Simulation summary

Within DFT (r2SCAN), TaIrGa in P6̄m2, #187 is found to have an electrons per atom (filled shells, Ga 4p) of 2.4 and a band centre from the Fermi level (filled shells, Ga 4p) of -4.00 eV.
Within DFT (r2SCAN), Ag₂MnTi₂S₆ in P3̄1m, #162 is found to have an electrons per atom (filled shells, S 3p) of 4.8 and a band centre from the valence band top (filled shells, S 3p) of -3.53 eV.
AcCdIO6 in P312 was studied in DFT (r2SCAN), where its electrons per atom (filled shells, Cd 4d) equals 9.9, its band centre from the valence band top (filled shells, Cd 4d) equals -6.07 eV, its electrons per atom (filled shells, Ac 6d) equals 1.0, its band centre from the valence band top (filled shells, Ac 6d) equals -2.98 eV, its electrons per atom (filled shells, Ac 5f) equals 0.4 and its band centre from the valence band top (filled shells, Ac 5f) equals -2.36 eV.
Within DFT (r2SCAN), CaY₄Cu₅ in P4/mmm, #123 is found to have an electrons per atom (filled shells, Y 4d) of 2.3, a band centre from the Fermi level (filled shells, Y 4d) of -1.97 eV, an electrons per atom (filled shells, Cu 3d) of 9.7 and a band centre from the Fermi level (filled shells, Cu 3d) of -3.10 eV.
Within DFT (r2SCAN), Y₂W₂O₉ in P1̄, #2 is found to have an electrons per atom (filled shells, Y 4d) of 1.1, a band centre from the valence band top (filled shells, Y 4d) of -3.00 eV, an electrons per atom (filled shells, W 5d) of 3.1, a band centre from the valence band top (filled shells, W 5d) of -4.31 eV, an electrons per atom (filled shells, O 2p) of 4.8 and a band centre from the valence band top (filled shells, O 2p) of -2.41 eV.
Within r2SCAN+U, AgCu₇F₁₂ in R3̄, #148 is found to have an electrons per atom (filled shells, Ag 4d) of 10, a band centre from the Fermi level (filled shells, Ag 4d) of -2.95 eV, an electrons per atom (filled shells, Cu 3d) of 9.5, a band centre from the Fermi level (filled shells, Cu 3d) of -3.46 eV, an electrons per atom (filled shells, F 2p) of 5.7 and a band centre from the Fermi level (filled shells, F 2p) of -6.10 eV.
MnTi₂NbO₈ in Cmmm, #65 was studied in r2SCAN+U, where its electrons per atom (filled shells, O 2p) equals 4.9 and its band centre from the valence band top (filled shells, O 2p) equals -3.45 eV.
Within r2SCAN+rVV10, NH₄(H₂O₂)F in Pnma, #62 is found to have an electrons per atom (filled shells, N 2p) of 4.2, a band centre from the valence band top (filled shells, N 2p) of -7.01 eV, an electrons per atom (filled shells, H 1s) of 0.4, a band centre from the valence band top (filled shells, H 1s) of -7.14 eV, an electrons per atom (filled shells, O 2p) of 4.5 and a band centre from the valence band top (filled shells, O 2p) of -3.86 eV.
Within DFT (r2SCAN), BaNbTeO₆ in P3̄1c, #163 is found to have an electrons per atom (filled shells, Te 5p) of 1.4, a band centre from the Fermi level (filled shells, Te 5p) of -7.69 eV, an electrons per atom (filled shells, O 2p) of 4.9 and a band centre from the Fermi level (filled shells, O 2p) of -4.86 eV.
Rb₃Mn₂SnCl₉ in P3̄m1, #164 was studied in r2SCAN+U+rVV10, where its electrons per atom (filled shells, Rb 4p) equals 6.0, its band centre from the valence band top (filled shells, Rb 4p) equals -10.43 eV, its electrons per atom (filled shells, Mn 3d) equals 5.2, its band centre from the valence band top (filled shells, Mn 3d) equals -3.56 eV, its electrons per atom (filled shells, Sn 5s) equals 1.9 and its band centre from the valence band top (filled shells, Sn 5s) equals -4.62 eV.
C₁₄H₁₄F₃NO₃ in P1̄, #2 was studied in r2SCAN+rVV10, where its electrons per atom (filled shells, N 2p) equals 3.3, its band centre from the valence band top (filled shells, N 2p) equals -6.03 eV, its electrons per atom (filled shells, F 2p) equals 5.1 and its band centre from the valence band top (filled shells, F 2p) equals -6.47 eV.
Sr2ZnBiN in P4/mmm was studied in DFT (r2SCAN), where its electrons per atom (filled shells, Zn 3d) equals 9.9, its band centre from the Fermi level (filled shells, Zn 3d) equals -7.92 eV, its electrons per atom (filled shells, Bi 6s) equals 1.8, its band centre from the Fermi level (filled shells, Bi 6s) equals -10.69 eV, its electrons per atom (filled shells, Bi 6p) equals 4.7 and its band centre from the Fermi level (filled shells, Bi 6p) equals -2.06 eV.